[DFT-r2SCAN] KBiTe2 (space group R-3m): volume of the conventional unit cell (hexagonal axes, Z = 3) = 446.8 Å³
[SevenNet-l3i5 (machine-learned potential)] AgAuGaBO4 (space group I-4): volume of the conventional unit cell (Z = 2) = 189.2 Å³, volume per atom = 11.83 Å³
[PET-OMAD-S (machine-learned potential)] Hg2Zn2SeTe3 (space group R3m): volume of the conventional unit cell (hexagonal axes) = 715.9 Å³, number of atoms in the cell = 24, volume per atom = 29.83 Å³
[DFT-r2SCAN] TiWAl (space group I4mm): volume of the conventional unit cell = 94.83 Å³, number of atoms in the cell = 6
[MACE-MPA-0 (machine-learned potential)] Ag2TlGaO4 (space group P-3m1): volume of the conventional unit cell = 118.1 Å³, number of formula units Z = 1
[DFT-r2SCAN] VFeCoSi (space group F-43m): volume of the conventional unit cell = 179.3 Å³, number of formula units Z = 4
[PET-OMAD-S+D3(BJ) (machine-learned potential)] Sb2SeTe2 (space group P-1): volume of the conventional unit cell = 419.8 Å³, number of atoms in the cell = 15, volume per atom = 27.99 Å³
[PET-OMAD-S+D3(BJ) (machine-learned potential)] InAl2As3 (space group P3m1): volume of the conventional unit cell (Z = 1) = 143.1 Å³
[DFT-r2SCAN] Ta2C (space group Pnma): volume of the conventional unit cell (12 atoms) = 165.3 Å³, volume per atom = 13.78 Å³
[PBE+D3(BJ)] Na2La2SbCl5 (space group I4/mmm): volume of the conventional unit cell = 665.0 Å³, number of formula units Z = 2
[r2SCAN+rVV10] Ba2CdTeO6 (space group I4/m): volume of the conventional unit cell = 290.0 Å³, number of formula units Z = 2, volume per atom = 14.50 Å³
[HSE06+D3] Al2H2FBr3 (space group P3m1): volume of the conventional unit cell (8 atoms) = 125.9 Å³
[PET-OMAD-S (machine-learned potential)] Si3C2 (space group Cm): volume of the conventional unit cell = 236.2 Å³, number of formula units Z = 4
[DFT-HSE06] Mn6Si (space group R-3m) (remark: doubtful: the run may have ended in a false, metastable or unconverged electronic or spin state): volume of the conventional unit cell (hexagonal axes, Z = 3) = 340.1 Å³
[PET-OMAD-S (machine-learned potential)] SnGeSiN4 (space group Pm): volume of the conventional unit cell = 182.1 Å³, number of formula units Z = 2, volume per atom = 13.01 Å³
[SevenNet-l3i5 (machine-learned potential)] Er2Ni2Sn (space group Immm) (remark: not the ground state): volume of the conventional unit cell (Z = 2) = 194.6 Å³